compound  symmetry  case  functional  result
monoclinic Cs2SiS3  C2/m, #12  +1% uniaxial deformation along [100]  PBEsol  volume 32.6 Å³/atom
hexagonal La2In  P-6m2, #187  -  r²SCAN  formation energy -0.49 eV/atom
L10 VPt  -  -  optPBE-vdW  density of states within about 0.2 eV of the Fermi level 0.766 states/eV per atom; mean Fermi velocity 4.230 10⁵ m/s
MgGa2Te4  R-3m  sheet, 1 layer  rVV10  cleavage energy 0.33 J/m2